GGA-PBE gives cubic Ca$_3$PCl$_3$ a total spin moment of 0.00 μB per formula unit.